{"formula": "Ga₂SbS₄", "sg": "P4/nnc", "case": "positive charge carriers (holes)", "xc": "r2SCAN with spin–orbit coupling", "thermopower at room temperature for a doping level of 1e+18 cm⁻³ [uV/K]": 656, "thermopower at room temperature for a doping level of 1e+19 cm⁻³ [uV/K]": 458, "thermopower at room temperature for a doping level of 1e+20 cm⁻³ [uV/K]": 264, "thermopower at room temperature for a doping level of 1e+21 cm⁻³ [uV/K]": 97}
{"formula": "ScIn3S6", "sg": "R3", "case": "holes", "xc": "HSE06 with spin–orbit coupling", "thermopower at room temperature for a doping level of 1e+18 cm⁻³ [uV/K]": 630, "thermopower at room temperature for a doping level of 1e+19 cm⁻³ [uV/K]": 433, "thermopower at room temperature for a doping level of 1e+20 cm⁻³ [uV/K]": 244, "thermopower at room temperature for a doping level of 1e+21 cm⁻³ [uV/K]": 99}
{"formula": "Y3NbO7", "sg": "C2221", "case": "electrons", "xc": "HSE06 with spin–orbit coupling", "thermopower at room temperature for a doping level of 1e+18 cm⁻³ [uV/K]": -565, "thermopower at room temperature for a doping level of 1e+19 cm⁻³ [uV/K]": -370, "thermopower at room temperature for a doping level of 1e+20 cm⁻³ [uV/K]": -195, "thermopower at room temperature for a doping level of 1e+21 cm⁻³ [uV/K]": -70}
{"formula": "BaMg₂Pb₂", "sg": "P4/nmm", "case": "positive charge carriers (holes)", "xc": "r2SCAN with spin–orbit coupling", "remark": "The undoped crystal's own electrons and holes change the coefficient by 10 μV/K or more up to 10²¹ per cm³ at 300 K, up to 10²¹ at 600 K and up to 10²¹ at 900 K, and the second set's often at heavier doping and lower temperature too. Those values, of which some even have their sign reversed, hang on the overlap, and on giving electrons and holes the same relaxation time. r2SCAN can close a real gap. HSE06 gives these bands no gap", "thermopower at room temperature for a doping level of 1e+18 cm⁻³ [uV/K]": -20, "thermopower at room temperature for a doping level of 1e+20 cm⁻³ [uV/K]": -25, "thermopower at room temperature for a doping level of 1e+21 cm⁻³ [uV/K]": -58}